First-principles data

- Y2Rh3Al in R-3m: DFT (r2SCAN) n(Y 4d) per atom summed over filled states 2.0, yttrium 4d band centre (filled states only, Fermi level at zero) -2.54 eV, n(Rh 4d) per atom summed over filled states 8.4, rhodium 4d band centre (filled states only, Fermi level at zero) -2.52 eV, n(Al 3p) per atom summed over filled states 2.1, aluminum 3p band centre (filled states only, Fermi level at zero) -3.21 eV
- InSb2Te in P4/mmm: r²SCAN+rVV10 n(In 5s) per atom summed over filled states 1.4, indium 5s band centre (filled states only, Fermi level at zero) -5.06 eV, n(In 5p) per atom summed over filled states 1.7, n(Sb 5s) per atom summed over filled states 1.7, antimony 5s band centre (filled states only, Fermi level at zero) -9.20 eV, n(Sb 5p) per atom summed over filled states 3.2
- KEuP4O12 in P21: DFT (r2SCAN) n(P 3p) per atom summed over filled states 1.1, centroid of the occupied P 3p PDOS (E_VBM = 0) -5.70 eV, n(O 2p) per atom summed over filled states 5.0, centroid of the occupied O 2p PDOS (E_VBM = 0) -2.86 eV
- PdCrIrO6 in P-31c: DFT (r2SCAN) n(Pd 4d) per atom summed over filled states 8.0, palladium 4d band centre (filled states only, Fermi level at zero) -4.02 eV, n(Cr 3d) per atom summed over filled states 4.0, chromium 3d band centre (filled states only, Fermi level at zero) -3.25 eV, n(Ir 5d) per atom summed over filled states 6.4, iridium 5d band centre (filled states only, Fermi level at zero) -4.58 eV
- CaYRh4Ge4 in P4/mmm: DFT (r2SCAN) n(Ge 4p) per atom summed over filled states 2.9, germanium 4p band centre (filled states only, Fermi level at zero) -3.84 eV
- monoclinic Na3Fe2(PO4)3 in C2/c: r²SCAN+U n(Fe 3d) per atom summed over filled states 5.6, centroid of the occupied Fe 3d PDOS (E_VBM = 0) -5.78 eV, n(P 3p) per atom summed over filled states 1.0, centroid of the occupied P 3p PDOS (E_VBM = 0) -4.98 eV, n(O 2p) per atom summed over filled states 5.1, centroid of the occupied O 2p PDOS (E_VBM = 0) -2.75 eV
- HfNi4Ga3 in P4/mmm: DFT (r2SCAN) n(Hf 5d) per atom summed over filled states 3.2, hafnium 5d band centre (filled states only, Fermi level at zero) -3.26 eV, n(Ni 3d) per atom summed over filled states 8.9, nickel 3d band centre (filled states only, Fermi level at zero) -2.26 eV, n(Ga 4s) per atom summed over filled states 1.1, gallium 4s band centre (filled states only, Fermi level at zero) -7.61 eV
- Pd7SnSb2Te2 in I4/mmm: DFT (r2SCAN) n(Pd 4d) per atom summed over filled states 9.3, palladium 4d band centre (filled states only, Fermi level at zero) -3.37 eV, n(Sn 5s) per atom summed over filled states 1.4, tin 5s band centre (filled states only, Fermi level at zero) -7.95 eV, n(Sn 5p) per atom summed over filled states 2.5, tin 5p band centre (filled states only, Fermi level at zero) -4.33 eV
- Eu2Cl5 in C2/c: r²SCAN+rVV10 n(Eu 5d) per atom summed over filled states 1.4, n(Eu 4f) per atom summed over filled states 6.5, europium 4f band centre (filled states only, Fermi level at zero) -0.68 eV, n(Cl 3p) per atom summed over filled states 5.4, chlorine 3p band centre (filled states only, Fermi level at zero) -2.92 eV
- CsAgYBr6 in C2: r²SCAN+rVV10 n(Cs 5p) per atom summed over filled states 6.0, centroid of the occupied Cs 5p PDOS (E_VBM = 0) -6.98 eV, n(Ag 4d) per atom summed over filled states 9.6, centroid of the occupied Ag 4d PDOS (E_VBM = 0) -3.27 eV, n(Y 4d) per atom summed over filled states 1.7, n(Br 4p) per atom summed over filled states 5.5
- Rb3TlPu3Se8 in R-3m: r²SCAN+rVV10 n(Rb 4p) per atom summed over filled states 6.0, rubidium 4p band centre (filled states only, Fermi level at zero) -11.26 eV, n(Tl 6s) per atom summed over filled states 1.3, thallium 6s band centre (filled states only, Fermi level at zero) -5.95 eV, n(Tl 6p) per atom summed over filled states 1.4, n(Pu 6d) per atom summed over filled states 2.1
- C8H8N4O2S in Cc: r²SCAN+rVV10 n(C 2p) per atom summed over filled states 2.9, centroid of the occupied C 2p PDOS (E_VBM = 0) -4.35 eV, n(H 1s) per atom summed over filled states 0.7, centroid of the occupied H 1s PDOS (E_VBM = 0) -5.54 eV, n(O 2p) per atom summed over filled states 4.8, centroid of the occupied O 2p PDOS (E_VBM = 0) -3.02 eV
- Y3AsS2 in Immm: DFT (r2SCAN) n(Y 4d) per atom summed over filled states 2.1, n(As 4s) per atom summed over filled states 1.5, arsenic 4s band centre (filled states only, Fermi level at zero) -11.67 eV, n(As 4p) per atom summed over filled states 3.9, arsenic 4p band centre (filled states only, Fermi level at zero) -3.49 eV, n(S 3p) per atom summed over filled states 4.7
- Rb3CdMn2Cl9 in P-3m1: r²SCAN+U+rVV10 n(Rb 4p) per atom summed over filled states 6.0, centroid of the occupied Rb 4p PDOS (E_VBM = 0) -9.15 eV, n(Cd 4d) per atom summed over filled states 10, centroid of the occupied Cd 4d PDOS (E_VBM = 0) -7.17 eV, n(Mn 3d) per atom summed over filled states 5.2, centroid of the occupied Mn 3d PDOS (E_VBM = 0) -2.57 eV
- AgAuGa4 in P4/mmm: DFT (r2SCAN) n(Ag 4d) per atom summed over filled states 9.6, silver 4d band centre (filled states only, Fermi level at zero) -5.89 eV, n(Au 5d) per atom summed over filled states 9.5, gold 5d band centre (filled states only, Fermi level at zero) -5.76 eV, n(Ga 4s) per atom summed over filled states 1.3, gallium 4s band centre (filled states only, Fermi level at zero) -6.15 eV
- C17H13CuIN3S in P-1: r²SCAN+rVV10 n(C 2p) per atom summed over filled states 2.5, centroid of the occupied C 2p PDOS (E_VBM = 0) -6.19 eV, n(S 3p) per atom summed over filled states 4.4, centroid of the occupied S 3p PDOS (E_VBM = 0) -3.06 eV, n(I 5p) per atom summed over filled states 5.6, centroid of the occupied I 5p PDOS (E_VBM = 0) -2.02 eV
- CsCl-type GdZn: DFT (r2SCAN) n(Gd 5d) per atom summed over filled states 2.7, gadolinium 5d band centre (filled states only, Fermi level at zero) -1.64 eV, n(Gd 4f) per atom summed over filled states 7.0, gadolinium 4f band centre (filled states only, Fermi level at zero) -5.37 eV, n(Zn 3d) per atom summed over filled states 9.9, zinc 3d band centre (filled states only, Fermi level at zero) -7.18 eV
- RaSbO2Br in Cmcm: DFT (r2SCAN) n(Br 4p) per atom summed over filled states 5.8, centroid of the occupied Br 4p PDOS (E_VBM = 0) -2.22 eV
- C7H11MnN2O4P in P21: r²SCAN+rVV10 n(N 2p) per atom summed over filled states 3.5, centroid of the occupied N 2p PDOS (E_VBM = 0) -5.80 eV, n(H 1s) per atom summed over filled states 0.6, centroid of the occupied H 1s PDOS (E_VBM = 0) -7.36 eV, n(Mn 3d) per atom summed over filled states 5.2, centroid of the occupied Mn 3d PDOS (E_VBM = 0) -1.73 eV
- GdSeCl in Pmmn: r²SCAN+rVV10 n(Gd 5d) per atom summed over filled states 1.7, n(Gd 4f) per atom summed over filled states 7.1, centroid of the occupied Gd 4f PDOS (E_VBM = 0) -4.33 eV, n(Se 4p) per atom summed over filled states 4.7, centroid of the occupied Se 4p PDOS (E_VBM = 0) -1.39 eV, n(Cl 3p) per atom summed over filled states 5.4
- Pd7Te in Fm-3m: DFT (r2SCAN) n(Pd 4d) per atom summed over filled states 9.3, palladium 4d band centre (filled states only, Fermi level at zero) -2.49 eV, n(Te 5s) per atom summed over filled states 1.7, tellurium 5s band centre (filled states only, Fermi level at zero) -12.68 eV, n(Te 5p) per atom summed over filled states 3.6, tellurium 5p band centre (filled states only, Fermi level at zero) -5.79 eV
- La4Sb2N in I4/mmm: r²SCAN+rVV10 n(La 5d) per atom summed over filled states 1.9, lanthanum 5d band centre (filled states only, Fermi level at zero) -2.25 eV, n(La 4f) per atom summed over filled states 0.2, lanthanum 4f band centre (filled states only, Fermi level at zero) -2.01 eV, n(Sb 5s) per atom summed over filled states 1.5, antimony 5s band centre (filled states only, Fermi level at zero) -9.42 eV
- Sc5CoBi2 in Pbam: DFT (r2SCAN) n(Sc 3d) per atom summed over filled states 1.9, scandium 3d band centre (filled states only, Fermi level at zero) -1.70 eV, n(Co 3d) per atom summed over filled states 7.9, cobalt 3d band centre (filled states only, Fermi level at zero) -2.02 eV, n(Bi 6s) per atom summed over filled states 1.7, bismuth 6s band centre (filled states only, Fermi level at zero) -11.69 eV
- SrMg6Ga4 in P-6m2: DFT (r2SCAN) n(Ga 4s) per atom summed over filled states 1.6, gallium 4s band centre (filled states only, Fermi level at zero) -6.34 eV, n(Ga 4p) per atom summed over filled states 3.4, gallium 4p band centre (filled states only, Fermi level at zero) -2.33 eV
- Lu2O2S in P-3m1: DFT (r2SCAN) n(Lu 5d) per atom summed over filled states 1.4, centroid of the occupied Lu 5d PDOS (E_VBM = 0) -3.38 eV, n(Lu 4f) per atom summed over filled states 14, centroid of the occupied Lu 4f PDOS (E_VBM = 0) -2.90 eV, n(O 2p) per atom summed over filled states 4.9, centroid of the occupied O 2p PDOS (E_VBM = 0) -3.10 eV
- Zr2Ir2Sn in P4/mbm: DFT (r2SCAN) n(Zr 4d) per atom summed over filled states 3.0, zirconium 4d band centre (filled states only, Fermi level at zero) -2.89 eV, n(Ir 5d) per atom summed over filled states 8.0, iridium 5d band centre (filled states only, Fermi level at zero) -2.95 eV, n(Sn 5s) per atom summed over filled states 1.4, tin 5s band centre (filled states only, Fermi level at zero) -7.84 eV
- CaWF5 in C2/c: r²SCAN+U n(W 5d) per atom summed over filled states 3.8, centroid of the occupied W 5d PDOS (E_VBM = 0) -2.66 eV, n(F 2p) per atom summed over filled states 5.7, centroid of the occupied F 2p PDOS (E_VBM = 0) -5.23 eV
- CaBiOsO6 in P-31c: DFT (r2SCAN) n(O 2p) per atom summed over filled states 4.9, oxygen 2p band centre (filled states only, Fermi level at zero) -3.75 eV
- C12H8CoN8 in P-1: r²SCAN+rVV10 n(H 1s) per atom summed over filled states 0.6, centroid of the occupied H 1s PDOS (E_VBM = 0) -6.82 eV
- TiBiSb in Fmmm: DFT (r2SCAN) n(Ti 3d) per atom summed over filled states 3.0, titanium 3d band centre (filled states only, Fermi level at zero) -1.65 eV, n(Bi 6s) per atom summed over filled states 1.8, bismuth 6s band centre (filled states only, Fermi level at zero) -11.32 eV, n(Bi 6p) per atom summed over filled states 3.3, bismuth 6p band centre (filled states only, Fermi level at zero) -3.24 eV
- GeSb2Te4 in R3m: r²SCAN+rVV10 n(Ge 4s) per atom summed over filled states 1.8, centroid of the occupied Ge 4s PDOS (E_VBM = 0) -7.67 eV, n(Ge 4p) per atom summed over filled states 2.3, n(Sb 5s) per atom summed over filled states 1.9, centroid of the occupied Sb 5s PDOS (E_VBM = 0) -9.39 eV, n(Sb 5p) per atom summed over filled states 2.8
- Au3Ge in Pmm2: DFT (r2SCAN) n(Au 5d) per atom summed over filled states 9.7, gold 5d band centre (filled states only, Fermi level at zero) -4.51 eV, n(Ge 4s) per atom summed over filled states 1.8, germanium 4s band centre (filled states only, Fermi level at zero) -7.93 eV, n(Ge 4p) per atom summed over filled states 2.7, germanium 4p band centre (filled states only, Fermi level at zero) -4.24 eV